At the r2SCAN+rVV10 level, amorphous tin indium zinc oxide (In/(Sn+In+Zn) = 0.38, Zn/(Sn+In+Zn) = 0.1) (remark: a learned potential made the glass; this method failed its lab check; its conductivities tend to be low) shows an Allen-Feldman thermal conductivity at 600 K of 0.924 W/(m K).
According to r2SCAN+rVV10, amorphous Si–Sb–Te–Se (22 at.% Si, 12 at.% Sb, 27 at.% Te and 39 at.% Se) (remark: a learned potential made the glass; this method failed its lab check; its conductivities tend to be low) has an Allen-Feldman thermal conductivity at 600 K of 0.126 W/(m K).
According to r2SCAN+rVV10, amorphous AlSrOx (Al:Sr = 95:5) (remark: a learned potential made the glass; this method failed its lab check; its conductivities tend to be low) has an Allen-Feldman thermal conductivity at 600 K of 1.83 W/(m K).
At the r2SCAN+rVV10 level, amorphous Ge–As–Se–S (23 at.% Ge, 7 at.% As, 39 at.% Se and 31 at.% S) (remark: a learned potential made the glass; this method failed its lab check; its conductivities tend to be low) shows an Allen-Feldman thermal conductivity at 100 K of 0.127 W/(m K), an Allen-Feldman thermal conductivity at 150 K of 0.137 W/(m K), an Allen-Feldman thermal conductivity at 200 K of 0.142 W/(m K), an Allen-Feldman thermal conductivity at 250 K of 0.145 W/(m K), an Allen-Feldman thermal conductivity at 400 K of 0.148 W/(m K) and an Allen-Feldman thermal conductivity at 500 K of 0.149 W/(m K).
At the r2SCAN+rVV10 level, amorphous As33S39Se28 (remark: a learned potential made the glass; this method failed its lab check; its conductivities tend to be low) shows an Allen-Feldman thermal conductivity at 600 K of 0.143 W/(m K).
According to r2SCAN+rVV10, amorphous Sn0.63Ga0.22Zn0.15Ox (remark: a learned potential made the glass; this method failed its lab check; its conductivities tend to be low) has an Allen-Feldman thermal conductivity at 100 K of 0.444 W/(m K), an Allen-Feldman thermal conductivity at 150 K of 0.597 W/(m K), an Allen-Feldman thermal conductivity at 200 K of 0.704 W/(m K), an Allen-Feldman thermal conductivity at 250 K of 0.778 W/(m K), an Allen-Feldman thermal conductivity at 400 K of 0.895 W/(m K) and an Allen-Feldman thermal conductivity at 500 K of 0.931 W/(m K).
At the r2SCAN+rVV10 level, amorphous Hf0.51Zr0.4Sr0.09Ox (remark: a learned potential made the glass; this method failed its lab check; its conductivities tend to be low) shows an Allen-Feldman thermal conductivity at 100 K of 0.418 W/(m K), an Allen-Feldman thermal conductivity at 150 K of 0.582 W/(m K), an Allen-Feldman thermal conductivity at 200 K of 0.704 W/(m K), an Allen-Feldman thermal conductivity at 250 K of 0.790 W/(m K), an Allen-Feldman thermal conductivity at 400 K of 0.928 W/(m K) and an Allen-Feldman thermal conductivity at 500 K of 0.970 W/(m K).
According to r2SCAN+rVV10, amorphous Hf45Zr23Si18Al14 oxynitride with 23% N (remark: a learned potential made the glass; this method failed its lab check; its conductivities tend to be low) has an Allen-Feldman thermal conductivity at 100 K of 0.367 W/(m K), an Allen-Feldman thermal conductivity at 150 K of 0.522 W/(m K), an Allen-Feldman thermal conductivity at 200 K of 0.643 W/(m K), an Allen-Feldman thermal conductivity at 250 K of 0.733 W/(m K), an Allen-Feldman thermal conductivity at 400 K of 0.885 W/(m K) and an Allen-Feldman thermal conductivity at 500 K of 0.933 W/(m K).
According to r2SCAN+rVV10, amorphous Ge–As–Te–S (9 at.% Ge, 15 at.% As, 56 at.% Te and 20 at.% S) (remark: a learned potential made the glass; this method failed its lab check; its conductivities tend to be low) has an Allen-Feldman thermal conductivity at 100 K of 0.122 W/(m K), an Allen-Feldman thermal conductivity at 150 K of 0.127 W/(m K), an Allen-Feldman thermal conductivity at 200 K of 0.128 W/(m K), an Allen-Feldman thermal conductivity at 250 K of 0.129 W/(m K), an Allen-Feldman thermal conductivity at 400 K of 0.130 W/(m K) and an Allen-Feldman thermal conductivity at 500 K of 0.131 W/(m K).
According to r2SCAN+rVV10, amorphous Si0.34Nb0.33Ta0.28Pb0.05Ox (remark: a learned potential made the glass; this method failed its lab check; its conductivities tend to be low) has an Allen-Feldman thermal conductivity at 100 K of 0.335 W/(m K), an Allen-Feldman thermal conductivity at 150 K of 0.445 W/(m K), an Allen-Feldman thermal conductivity at 200 K of 0.522 W/(m K), an Allen-Feldman thermal conductivity at 250 K of 0.579 W/(m K), an Allen-Feldman thermal conductivity at 400 K of 0.684 W/(m K) and an Allen-Feldman thermal conductivity at 500 K of 0.722 W/(m K).
According to r2SCAN+rVV10, amorphous Hf0.42Si0.34Al0.24Ox (remark: a learned potential made the glass; this method failed its lab check; its conductivities tend to be low) has an Allen-Feldman thermal conductivity at 600 K of 0.860 W/(m K).
According to r2SCAN+rVV10, amorphous Zn0.5Ge0.28W0.17Al0.05Ox (remark: a learned potential made the glass; this method failed its lab check; its conductivities tend to be low) has an Allen-Feldman thermal conductivity at 100 K of 0.379 W/(m K), an Allen-Feldman thermal conductivity at 150 K of 0.481 W/(m K), an Allen-Feldman thermal conductivity at 200 K of 0.544 W/(m K), an Allen-Feldman thermal conductivity at 250 K of 0.588 W/(m K), an Allen-Feldman thermal conductivity at 400 K of 0.660 W/(m K) and an Allen-Feldman thermal conductivity at 500 K of 0.684 W/(m K).